crystal	symmetry	system	functional	result
PdS2O7	I4/m	-	HSE06	theoretical band-gap energy 2.38 eV
ordered Hf₀.₅Ti₀.₅As	No. 160	-	r²SCAN	average Bader volume per Hf atom 13.8 Å³; average Bader volume per Ti atom 11.3 Å³; average Bader volume per As atom 24.7 Å³
NiSnF4	P-1	at 300 K	r2SCAN+U	lattice thermal conductivity κL 1.4 W/m-K; lattice thermal conductivity κ_pure of isotopically pure material 1.4 W/m-K; phonon thermal conductivity for a grain size of 100 nm 1.3 W/m-K; lattice thermal diffusivity 0.51 mm²/s; volumetric heat capacity at constant volume 2.72 MJ/(m³ K); heat-capacity-weighted anharmonic phonon linewidth as a percentage of frequency 7.2
CdAl₂Te₄	No. 97	-	LDA	average DOS within approximately ±0.2 eV of the Fermi level 0.240 states/eV per atom
double perovskite LiLa₂SbO₆	-	-	r²SCAN	effective mass of holes in the b direction 2.6 mₑ; mh* (22° from a*) 4.8 mₑ; hole effective mass at 3° from [10−1] 6.0 mₑ
LaGa₂Al	No. 12	-	r²SCAN	average partial charge on lanthanum by Bader partitioning 1.40 e; average partial charge on gallium by Bader partitioning -1.18 e; average partial charge on aluminum by Bader partitioning 0.97 e
Mn₂TiGa	No. 225	-	r²SCAN	interband imaginary permittivity ε″ at 0.5 eV 19; interband imaginary permittivity ε″ at 0.75 eV 26; interband imaginary permittivity ε″ at 1 eV 31; interband imaginary permittivity ε″ at 1.25 eV 19; interband imaginary permittivity ε″ at 1.5 eV 23; interband imaginary permittivity ε″ at 2 eV 16
Sr₄Zn₂GaSi₅	No. 187	-	r²SCAN	bare intraband plasma frequency ħω_p 3.88 eV; minimum Drude plasma frequency over polarization directions 0.32 eV; energy of the lowest-lying plasmon 12.59 eV; fraction of incident sunlight absorbed by an opaque specimen 55 %; luminous transmittance of a 10 nm thick film 43 %; bandwidth of hyperbolic dispersion 0.63 eV
InOF	No. 59	-	r2SCAN+rVV10	zz component of the In electric-field-gradient tensor in its principal axis system 10.3 ×10²¹ V/m²; EFG asymmetry (In) 0.89; In NQCC (absolute value) 193 MHz; position of the highest-frequency peak in the indium NQR spectrum 29.9 MHz; zz component of the O electric-field-gradient tensor in its principal axis system 3.52 ×10²¹ V/m²; EFG asymmetry (O) 0.23
Sr₃MgSn₆	No. 167	-	r²SCAN	average volume per atom 30.5 Å3/atom
YMo₂Al₄	No. 139	-	r²SCAN	enthalpy of formation -0.42 eV/atom
MnCoSb	No. 225	-	r²SCAN	shear modulus of elasticity 69.0 GPa; Young modulus 168 GPa; Poisson's ratio ν 0.22; mass density 7.87 g/cc; bulk modulus under hydrostatic loading 101 GPa; universal elastic anisotropy index 0.00